DFT results

| Crystal | Symmetry | Method | Remark | Result |
|---|---|---|---|---|
| Ca1 S8 Zr4 | R$\bar{3}$m | r2SCAN | metallic, and in good metals electrons carry most of the heat | bulk over shear modulus 1.42; longitudinal sound speed 4.97 km/s; transverse sound speed 3.00 km/s; mean sound speed 3.32 km/s; Debye temperature 344 K; minimum lattice thermal conductivity 0.74 W/(m K) |
| Zr3SnO8 | P-43m | GW (G0W0 from LDA) | - | computed band gap 5.70 eV |